When monoclinic ZnSnTe2 (space group Cm) is calculated with MACE-MPA-0 (machine-learned potential), the unit cell volume is 233.9 Å³ and the number of atoms in the cell is 8.

We ran r²SCAN0 on cubic HgLu2Te4 (space group Fd-3m) and found that its unit cell volume is 1914 Å³ and its number of formula units Z is 8.

When tetragonal TaKCs2S4 (space group I-42m) is calculated with DFT-PBE, the unit cell volume is 577.1 Å³, the number of formula units Z is 2 and the volume per atom is 36.07 Å³.

We ran DFT-r2SCAN on trigonal Fr2ZrP2O8 (space group P-3m1) and found that its unit cell volume (13 atoms) is 250.6 Å³.

We ran r²SCAN+rVV10 on Cs2Se3S2 (space group C2/m) and found that its unit cell volume is 484.7 Å³ and its number of formula units Z is 2.

We ran PET-OMat-S (machine-learned potential) on Cr2CGe MAX phase (space group P63/mmc) and found that its unit cell volume is 89.64 Å³ and its number of atoms in the cell is 8.

When cubic WK2Cl6 (space group Fm-3m) is calculated with PET-OMat-S (machine-learned potential), the unit cell volume (Z = 4) is 1020 Å³.

When monoclinic Ti2Rb2O5 (space group C2/m) is calculated with DFT-PBE, the unit cell volume (Z = 2) is 308.3 Å³ and the volume per atom is 17.13 Å³.

When orthorhombic Ni2LaCaSi4 (space group Amm2) is calculated with optB88-vdW, the unit cell volume (16 atoms) is 282.5 Å³ and the volume per atom is 17.66 Å³.

When orthorhombic Fe3MnN4 (space group Fmm2) is calculated with DFT-r2SCAN, the unit cell volume (Z = 4) is 299.6 Å³ and the volume per atom is 9.364 Å³.

When rhombohedral LiH (space group R3m) is calculated with BLYP, the unit cell volume (hexagonal axes) is 100.2 Å³, the number of formula units Z is 6 and the volume per atom is 8.354 Å³.

When rhombohedral AlCu2Ba (space group R-3m) is calculated with DFT-PBEsol, the unit cell volume (hexagonal axes, 12 atoms) is 266.7 Å³.

We ran DFT-r2SCAN on Ti3BC (space group Cmcm) and found that its unit cell volume is 240.8 Å³ and its number of atoms in the cell is 20.

When hexagonal Al3Pd2Sc (space group P6/mmm) is calculated with r²SCAN-L, the unit cell volume is 99.65 Å³ and the number of formula units Z is 1.

We ran r²SCAN+rVV10 on Bi2PdHfSe6 (space group P4/mmm) and found that its unit cell volume (Z = 1) is 262.4 Å³.

When BiIn24Al7N32 (space group P1) is calculated with HSEsol, the unit cell volume is 897.9 Å³, the number of formula units Z is 1 and the volume per atom is 14.03 Å³.